Calculated properties

DFT-r2SCAN run on Sm(OH)S·H2O (Cm) finished: calculated density = 4.06 g/cm^3, formation energy with respect to competing phases = 12 meV/atom
r2SCAN+D4 run on CH3O2N (P-1) finished: calculated density = 1.62 g/cm^3, formation energy with respect to competing phases = 16 meV/atom
DFT-PBEsol run on Ti2Cu2SiP (P4mm) finished: calculated density = 5.94 g/cm^3, DOS(E_F) = 0.50 per eV per atom
DFT-PBE run on BiCd4O(BO3)3 (Cm) finished: calculated density = 6.18 g/cm^3, formation energy with respect to competing phases = -1 meV/atom, cohesion energy = 4.75 eV per atom
DFT-r2SCAN run on NiAs-type titanium monoantimonide (P6_3/mmc) finished: calculated density = 6.39 g/cm^3, formation energy with respect to competing phases = -59 meV/atom, cohesion energy = 4.18 eV per atom, DOS(E_F) = 0.83 per eV per atom
DFT-r2SCAN run on Rb3PdF5 (P4/mbm) finished: calculated density = 4.31 g/cm^3, formation energy with respect to competing phases = 8 meV/atom, cohesion energy = 3.67 eV per atom
DFT-r2SCAN run on RbTaO3 (Pm-3m) finished: calculated density = 7.96 g/cm^3, formation energy with respect to competing phases = 24 meV/atom, cohesion energy = 6.28 eV per atom
r2SCAN+rVV10 run on calcium triphosphide (P-1) finished: calculated density = 2.76 g/cm^3, formation energy with respect to competing phases = -34 meV/atom, cohesion energy = 3.98 eV per atom, DOS(E_F) = 0.01 per eV per atom
r2SCAN+U run on potassium manganate(VI) (C2/m) finished: calculated density = 2.83 g/cm^3 [measured: K2MnO4 (Pnma): density 2.8 g/cm³ (296 K)]
r2SCAN+U run on lutetium chromite (R-3) finished: calculated density = 7.88 g/cm^3, formation energy with respect to competing phases = 114 meV/atom
DFT-r2SCAN run on SrCo2S2 (I4/mmm) finished: calculated density = 5.27 g/cm^3, formation energy with respect to competing phases = 257 meV/atom, cohesion energy = 4.35 eV per atom, DOS(E_F) = 0.47 per eV per atom
r2SCAN+rVV10 run on ZnMnTe2 (P4/nmm) finished: calculated density = 5.55 g/cm^3, formation energy with respect to competing phases = 72 meV/atom, cohesion energy = 3.02 eV per atom
DFT-r2SCAN run on RbLiS (P2_13) finished: calculated density = 2.75 g/cm^3, formation energy with respect to competing phases = 49 meV/atom, cohesion energy = 3.10 eV per atom
DFT-r2SCAN run on RhGe3BAs4 (P1) finished: calculated density = 6.34 g/cm^3, formation energy with respect to competing phases = 48 meV/atom, cohesion energy = 4.07 eV per atom
DFT-r2SCAN run on Li2CuTaO4 (C2/c) finished: calculated density = 6.34 g/cm^3, formation energy with respect to competing phases = 24 meV/atom, cohesion energy = 5.62 eV per atom
DFT-r2SCAN run on LiPO3 (C2/c) finished: calculated density = 2.75 g/cm^3, formation energy with respect to competing phases = -64 meV/atom, cohesion energy = 5.15 eV per atom [measured: LiPO3 (phase not stated): density 2.55 g/cm³ (powder, 293 K)]